Calculated properties

Ba2TiSnO6 in Fm-3m, Al on Ti's site, in the growth that favours it most; r²SCAN with HSE06 band edges; defect formation energy of the -1 charge state for EF at the valence band edge: 2.44 eV
half-Heusler TaCoSn, Ta vacancy, under the most favorable growth conditions for the defect; r²SCAN with HSE06 band edges; defect formation energy of the -1 charge state for EF at the valence band edge: 3.82 eV; defect formation energy of the -2 charge state for EF at the valence band edge: 4.69 eV; defect formation energy of the -3 charge state for EF at the valence band edge: 5.97 eV
orthorhombic NaCuZrS3 in Cmcm, Tb atom occupying a Na lattice site, under the most favorable growth conditions for the defect; r²SCAN with HSE06 band edges (remark: further charges may be stable); defect formation energy of the +2 charge state for EF at the valence band edge: -1.14 eV
monoclinic dilithium naphthalenedicarboxylate in P2_1/c, H vacancy, 4e (0.5, 0.05, 0.17), μi from equilibrium with the host's decomposition phases; r²SCAN+rVV10 with HSE06 band edges (remark: further charges may be stable); defect formation energy of the +1 charge state for EF at the valence band edge: 1.58 eV; defect formation energy of the 0 charge state for EF at the valence band edge: 2.17 eV
trigonal ordered Rb0.5Na0.5ZnP in P-3m1, Pm atom occupying a Na lattice site, under the most favorable growth conditions for the defect; r²SCAN with HSE06 band edges (remark: further charges may be stable); defect formation energy of the +2 charge state for EF at the valence band edge: -0.46 eV
orthorhombic Y2TiO5 in Pnma, Mg atom occupying an Y lattice site, growth environment most conducive to this defect, lattice site 4c (0.12, 0.25, 0.22); r²SCAN with HSE06 band edges; defect formation energy of the 0 charge state for EF at the valence band edge: 2.33 eV; defect formation energy of the -1 charge state for EF at the valence band edge: 3.58 eV
rhombohedral indium gallium zinc oxide in R3m, As atom occupying an In lattice site, under the most favorable growth conditions for the defect; r²SCAN with HSE06 band edges; defect formation energy of the +2 charge state for EF at the valence band edge: -3.11 eV; defect formation energy of the 0 charge state for EF at the valence band edge: 1.79 eV
tetragonal LiGeBO4 in I-4, interstitial H atom, under the most favorable growth conditions for the defect; r²SCAN with HSE06 band edges; defect formation energy of the +1 charge state for EF at the valence band edge: -2.21 eV; defect formation energy of the 0 charge state for EF at the valence band edge: 3.03 eV; defect formation energy of the -1 charge state for EF at the valence band edge: 7.22 eV
InGaN2 in I-42d, Mg on Ga's site, in equilibrium with the phases into which the crystal would decompose; r²SCAN with HSE06 band edges; defect formation energy of the 0 charge state for EF at the valence band edge: 1.92 eV; defect formation energy of the -1 charge state for EF at the valence band edge: 1.97 eV
rhombohedral In6TeO12 in R-3, N atom occupying an O lattice site, at (0.03, 0.18, 0.88), Wyckoff 18f, defect E_form minimized over allowed chemical potentials; r²SCAN with HSE06 band edges; defect formation energy of the +1 charge state for EF at the valence band edge: 2.83 eV; defect formation energy of the 0 charge state for EF at the valence band edge: 4.07 eV; defect formation energy of the -1 charge state for EF at the valence band edge: 6.15 eV
triclinic Ca2(Se2O5)(SeO3) in P-1, Ca vacancy, most favourable growth environment for this defect, position 2i, (x, y, z) = (0.26, 0.54, 0.65); r²SCAN with HSE06 band edges (remark: further charges may be stable); defect formation energy of the +2 charge state for EF at the valence band edge: 2.35 eV; defect formation energy of the 0 charge state for EF at the valence band edge: 3.04 eV; defect formation energy of the -1 charge state for EF at the valence band edge: 4.33 eV; defect formation energy of the -2 charge state for EF at the valence band edge: 6.33 eV
Al4GeO8 in C2/m, interstitial Al, in the growth that favours it most; r²SCAN with HSE06 band edges; defect formation energy of the +3 charge state for EF at the valence band edge: -4.82 eV
YBiSe3 in P21/m, interstitial Se, in the growth that favours it most; r²SCAN+rVV10 with HSE06 band edges (remark: further charges may be stable); defect formation energy of the +4 charge state for EF at the valence band edge: -0.07 eV; defect formation energy of the +3 charge state for EF at the valence band edge: 0.23 eV; defect formation energy of the +2 charge state for EF at the valence band edge: 0.43 eV; defect formation energy of the +1 charge state for EF at the valence band edge: 0.84 eV; defect formation energy of the 0 charge state for EF at the valence band edge: 1.24 eV; defect formation energy of the -1 charge state for EF at the valence band edge: 3.11 eV
orthorhombic Ag2GeTeS2 in Imm2, interstitial H atom, under the most favorable growth conditions for the defect; r²SCAN+rVV10 with HSE06 band edges; defect formation energy of the +1 charge state for EF at the valence band edge: 0.71 eV; defect formation energy of the -1 charge state for EF at the valence band edge: 2.35 eV
CuPdSbS3 in P212121, interstitial Sb, in the growth that favours it most; r²SCAN with HSE06 band edges (remark: further charges may be stable); defect formation energy of the +1 charge state for EF at the valence band edge: 1.91 eV; defect formation energy of the 0 charge state for EF at the valence band edge: 3.23 eV; defect formation energy of the -1 charge state for EF at the valence band edge: 3.94 eV
In2Ti2O7 in C2/m, In vacancy, in the growth that favours it most; r²SCAN with HSE06 band edges; defect formation energy of the +3 charge state for EF at the valence band edge: 2.94 eV; defect formation energy of the +2 charge state for EF at the valence band edge: 3.03 eV; defect formation energy of the +1 charge state for EF at the valence band edge: 4.23 eV; defect formation energy of the 0 charge state for EF at the valence band edge: 5.89 eV; defect formation energy of the -2 charge state for EF at the valence band edge: 9.46 eV; defect formation energy of the -3 charge state for EF at the valence band edge: 11.33 eV
LiTa3O8 in C2/c, Cl on O's site, site 8f at 0.15 0.05 0.06, in the growth that favours it most; r²SCAN with HSE06 band edges; defect formation energy of the +1 charge state for EF at the valence band edge: -2.64 eV; defect formation energy of the 0 charge state for EF at the valence band edge: 1.86 eV; defect formation energy of the -1 charge state for EF at the valence band edge: 6.66 eV
orthorhombic Mg3MoN4 in Pmn2_1, Mg vacancy, lattice site 2a (0 0.16 0), host decomposition products as atomic reservoirs; r²SCAN with HSE06 band edges (remark: further charges may be stable); defect formation energy of the -1 charge state for EF at the valence band edge: 7.08 eV; defect formation energy of the -2 charge state for EF at the valence band edge: 8.55 eV
olivine-type Mg2SiSe4, P atom occupying a Si lattice site, under the most favorable growth conditions for the defect; r²SCAN with HSE06 band edges (remark: further charges may be stable); defect formation energy of the +1 charge state for EF at the valence band edge: -0.44 eV; defect formation energy of the 0 charge state for EF at the valence band edge: 1.46 eV; defect formation energy of the -1 charge state for EF at the valence band edge: 3.14 eV; defect formation energy of the -2 charge state for EF at the valence band edge: 5.93 eV; defect formation energy of the -3 charge state for EF at the valence band edge: 8.63 eV
monoclinic aluminum niobate, native O interstitial, under the most favorable growth conditions for the defect; r²SCAN with HSE06 band edges; defect formation energy of the +1 charge state for EF at the valence band edge: 1.31 eV; defect formation energy of the 0 charge state for EF at the valence band edge: 2.44 eV; defect formation energy of the -1 charge state for EF at the valence band edge: 4.81 eV; defect formation energy of the -2 charge state for EF at the valence band edge: 7.30 eV
C54 RuAl2, Ru vacancy, under the most favorable growth conditions for the defect; r²SCAN with HSE06 band edges; defect formation energy of the +2 charge state for EF at the valence band edge: 1.88 eV
HfP2S6 in Fdd2, Se on S's site, site 16b at 0.01 0.23 0.17, in the growth that favours it most; r²SCAN+rVV10 with HSE06 band edges (remark: further charges may be stable); defect formation energy of the 0 charge state for EF at the valence band edge: -0.01 eV
CuAsO4 in C2/m, Pr on Cu's site, in equilibrium with the phases into which the crystal would decompose; r²SCAN+rVV10 with HSE06 band edges (remark: further charges may be stable); defect formation energy of the 0 charge state for EF at the valence band edge: 1.86 eV
rhombohedral Li7NbO6 in R3, vanadium atom occupying a Li lattice site, Wyckoff position 9b at (0.01, 0.39, 0.46), most favourable chemical potential limit for the defect; r²SCAN with HSE06 band edges (remark: The perfect crystal gains by a distortion that a defect or a carrier set off in another calculation, so it is probably unstable at 0 K, and these numbers are for the undistorted form); defect formation energy of the +4 charge state for EF at the valence band edge: -10.06 eV; defect formation energy of the +3 charge state for EF at the valence band edge: -8.19 eV; defect formation energy of the +2 charge state for EF at the valence band edge: -5.75 eV; defect formation energy of the +1 charge state for EF at the valence band edge: -2.22 eV; defect formation energy of the 0 charge state for EF at the valence band edge: 1.94 eV; defect formation energy of the -1 charge state for EF at the valence band edge: 6.77 eV
Sr6Y2Ga4O15 in C2, O vacancy, site 4c at 0.07 0.64 0.69, in the growth that favours it most; r²SCAN with HSE06 band edges (remark: further charges may be stable; From another starting structure this defect rearranged the whole cell, so a lower form exists, its energies are upper limits, and its levels may be wrong); defect formation energy of the +1 charge state for EF at the valence band edge: -2.49 eV; defect formation energy of the 0 charge state for EF at the valence band edge: 0.53 eV
tetragonal Ba4Zr3O10 in I4/mmm, Zr antisite on the Ba site, 4e position (0, 0, 0.3), grown under conditions most conducive to this defect; r²SCAN with HSE06 band edges (remark: further charges may be stable); defect formation energy of the +2 charge state for EF at the valence band edge: -5.34 eV; defect formation energy of the +1 charge state for EF at the valence band edge: -0.73 eV; defect formation energy of the 0 charge state for EF at the valence band edge: 3.78 eV
triclinic Ba8Al10O5(BO3)12 in P-1, Dy atom occupying a Ba lattice site, most favourable growth environment for this defect, position 2i, (x, y, z) = (0.3, 0.93, 0.85); r²SCAN with HSE06 band edges; defect formation energy of the +1 charge state for EF at the valence band edge: -3.16 eV; defect formation energy of the -1 charge state for EF at the valence band edge: 8.14 eV
minrecordite (CaZn(CO3)2), native Zn interstitial, under the most favorable growth conditions for the defect; r²SCAN with HSE06 band edges (remark: further charges may be stable); defect formation energy of the +2 charge state for EF at the valence band edge: -2.39 eV; defect formation energy of the 0 charge state for EF at the valence band edge: 4.94 eV
hexagonal lithium peroxide in P6_3/mmc, S atom occupying an O lattice site, host decomposition products as atomic reservoirs; r²SCAN with HSE06 band edges (remark: further charges may be stable); defect formation energy of the +2 charge state for EF at the valence band edge: 7.55 eV; defect formation energy of the +1 charge state for EF at the valence band edge: 7.75 eV; defect formation energy of the 0 charge state for EF at the valence band edge: 9.02 eV
monoclinic TbHo3S6 in P2_1/m, native Ho interstitial, under the most favorable growth conditions for the defect; r²SCAN with HSE06 band edges (remark: further charges may be stable); defect formation energy of the +3 charge state for EF at the valence band edge: -3.31 eV
NaErS2 in R-3m, Fe on Er's site, in the growth that favours it most; r²SCAN with HSE06 band edges; defect formation energy of the +2 charge state for EF at the valence band edge: 0.39 eV; defect formation energy of the +1 charge state for EF at the valence band edge: 0.51 eV; defect formation energy of the 0 charge state for EF at the valence band edge: 0.90 eV; defect formation energy of the -1 charge state for EF at the valence band edge: 2.66 eV; defect formation energy of the -2 charge state for EF at the valence band edge: 5.93 eV; defect formation energy of the -3 charge state for EF at the valence band edge: 10.06 eV
Zn2GeSiP4 in I-4, Si on Ge's site, in the growth that favours it most; r²SCAN with HSE06 band edges; defect formation energy of the 0 charge state for EF at the valence band edge: 0.00 eV